Computed values

r2SCAN+rVV10 gives a Ta (110)/bixbyite-structured Sc₂O₃ (110) stack an interfacial separation of 1.94 Å.
r²SCAN gives monoclinic Sn₄Sr₃Ba₂ [P2₁/c] a net spin magnetic moment including spin–orbit interaction of 0.68 μB per formula unit.
r²SCAN predicts that tetragonal Ni₄MgB₄ [P4₂/n] has an imaginary part of the interband dielectric function at 3 eV of 9.6 and an imaginary part of the interband dielectric function at 5 eV of 7.7.
PET-OMat-S (machine-learned potential) predicts that rhombohedral ZnMg₃Se₄ [R3̄m] has a minimum optical phonon frequency ω_min at the Γ point (imaginary modes negative) of 37.30 cm-1.
r2SCAN+rVV10 predicts that Ni₃Si (110)/CuAlTe₂ (110) (remark: this method failed a lab check: work of separation) has a work of separation of 2.49 J/m^2.
r2SCAN+SOC predicts that conduction-band electrons in orthorhombic CaBaSi [Pnma] (remark: The undoped crystal's own electrons and holes change the coefficient by 10 μV/K or more up to 10¹⁸ per cm³ at 600 K and up to 10¹⁹ at 900 K, and the second set's often at heavier doping and lower temperature too. Those values hang on the gap, and on giving electrons and holes the same relaxation time. r2SCAN usually makes a gap too narrow. HSE06 gives these bands a gap of 0.68 eV) has a S at carrier concentration 1e+18 cm⁻³ and T = 600 K of -339 uV/K, a S at carrier concentration 1e+19 cm⁻³ and T = 600 K of -272 uV/K, a S at carrier concentration 1e+20 cm⁻³ and T = 600 K of -124 uV/K and a S at carrier concentration 1e+21 cm⁻³ and T = 600 K of -61 uV/K.
r²SCAN predicts that rhombohedral ULa₆O₁₂ [R3̄] has an electronic dielectric constant of 4.29, a lattice contribution to the static dielectric constant of 13.3, a real part of the refractive index of 2.07, a refractive index anisotropy (Δn) of 0.059, a below-bandgap Fresnel reflectance of 0.122 and an α_el of 39.5 Å³ per formula unit.
r²SCAN predicts that tetragonal Mo₂WNb [P4/mmm] has an imaginary part of the interband dielectric function at 3 eV of 22 and an imaginary part of the interband dielectric function at 5 eV of 22.
r2SCAN+rVV10 predicts that amorphous In₀.₇₈Al₀.₁₃Mg₀.₀₉O₁.₄₅₅ (remark: a learned potential made the glass) has a mass density ρ_m of 6.18 g/cm^3.
HSE06 gives tetragonal Ir₂Ru₄Mn₃Hf₃ [P4/mmm] a net magnetization of 1.00 μB/atom.
r2SCAN+rVV10 predicts that cubic SrZrO₃ (100)/RbF (100) has a work of separation of 1.41 J/m^2, a minimum atom–atom distance between film and substrate of 2.28 Å and an interface dipole Δ of 2.33 eV.
r²SCAN predicts that monoclinic AlHg₂NaF₈ [C2/m] has a distance between the nearest aluminum and fluorine atoms of 1.80 Å, a distance between the nearest sodium and fluorine atoms of 2.16 Å and a distance between the nearest mercury and fluorine atoms of 2.21 Å.